When triclinic Zr8GeSi7 (space group P-1, triclinic) is calculated with r2SCAN, the theoretical density is 5.82 g cm⁻³, the ΔE vs. competing phases is 3 meV atom⁻¹, the cohesive energy is 6.09 eV/atom and the density of states at the Fermi level is 0.22 per eV per atom.
We ran r2SCAN on YScO3 (space group P63cm) and found that its mean atoms-in-molecules (AIM) charge on Y is 2.24 e, its mean atoms-in-molecules (AIM) charge on Sc is 2.07 e and its mean atoms-in-molecules (AIM) charge on O is -1.44 e.
We ran r2SCAN on cubic Au3TiTe4 (space group P-43m, cubic) and found that its superconducting gap Δ is 0.31 meV, its superconducting gap spread is 29 %, its London penetration depth λ_L is 110 nm, its coherence length is 120 nm, its electronic heat capacity coefficient renormalised by electron-phonon coupling is 24 mJ/(K² mol of formula units) and its N(E_F) for both spins is 0.72 per eV per atom.
When rhombohedral TaPt (space group R-3m, rhombohedral) is calculated with PBEsol, the volume per atom is 16.1 Å^3/atom.
We ran r2SCAN on Ca3LaRhO6 (space group R-3c) and found that its high-frequency edge of the phonon DOS is 599 cm-1, its frequency of the uppermost LO branch as q → 0 is 599 cm-1, its DOS-weighted average phonon frequency ω_av is 291 cm-1, its θ_D (from mean phonon frequency) is 559 K, its widest phononic band gap is 0 cm-1 and its zero-point vibrational energy (ZPVE) is 54.2 meV atom⁻¹.
We ran r2SCAN on Pt2Au2Zn3 (space group C2/m) and found that its volume per atom is 16.1 Å^3/atom.
When 1L-TeO2/1L-GaS is calculated with r2SCAN+rVV10 with HSE06 band edges (remark: this method failed a lab check: barrier for holes), the valence band offset (GaS relative to TeO2) is -0.220 eV.
We ran HSE06+SOC on hole carriers in cubic Ba3SrO4 (space group Pm-3m, cubic) and found that its 300 K Seebeck coefficient when doped to 1e+18 carriers per cubic centimeter is 601 μV K⁻¹, its 300 K Seebeck coefficient when doped to 1e+19 carriers per cubic centimeter is 406 μV K⁻¹, its 300 K Seebeck coefficient when doped to 1e+20 carriers per cubic centimeter is 237 μV K⁻¹ and its 300 K Seebeck coefficient when doped to 1e+21 carriers per cubic centimeter is 111 μV K⁻¹.
When rhombohedral AuSn2As (space group R-3m, rhombohedral) is calculated with r2SCAN, the Im ε_inter at ħω = 0.5 eV is 82, the Im ε_inter at ħω = 0.75 eV is 92, the Im ε_inter at ħω = 1 eV is 74, the Im ε_inter at ħω = 1.25 eV is 57, the Im ε_inter at ħω = 1.5 eV is 37 and the Im ε_inter at ħω = 2 eV is 27.
When orthorhombic GaAlN2 (space group Pmn21, orthorhombic) is calculated with HSE06, the calculated VBM–CBM gap is 4.27 eV.
When Pd5Pt6Sb (space group Immm) is calculated with r2SCAN, the Im ε_inter at ħω = 3 eV is 12 and the Im ε_inter at ħω = 5 eV is 5.3.
Measurements on Nb4AlC3 (P63/mmc) find a density of 6.98 g/cm³. We ran r2SCAN on Nb4AlC3 (space group P63/mmc) and found that its theoretical density is 6.95 g cm⁻³, its ΔE vs. competing phases is 11 meV atom⁻¹, its cohesive energy is 7.16 eV/atom and its density of states at the Fermi level is 0.28 per eV per atom.
We ran PBEsol on orthorhombic MgAg2TeSe4 (space group Imma, orthorhombic) (Imma order with 46% unlike pairs) and found that its mean density of states in a window of roughly ±0.4 eV centred on E_F is 0.344 states/eV per atom.
When cubic ZnAgRhH6 (space group F-43m, cubic) is calculated with PET-OMAD-S (machine-learned potential), the volume per atom is 7.8 Å^3/atom.
We ran r2SCAN on tetragonal YPt2GaGe (space group P4/nmm, tetragonal) and found that its ρλ product along the least favorable axis is 86.6 ×10⁻¹⁶ Ω m².
When tetragonal FeIr2 (space group I4/mmm, tetragonal) is calculated with r2SCAN, the elastic modulus c11 is 538 GPa, the elastic modulus c12 is 123 GPa, the elastic modulus c13 is 199 GPa, the elastic modulus c33 is 392 GPa, the elastic modulus c44 is 186 GPa and the elastic modulus c66 is 121 GPa.